Calculated properties

Formula  Space group  Method  Highest magnon speed [km/s]  Slowest spin-wave velocity vsw [km/s]
Ba1 Bi1 Eu2 Na3 Sb2  Amm2, no. 38  r²SCAN+U  1.0  0.84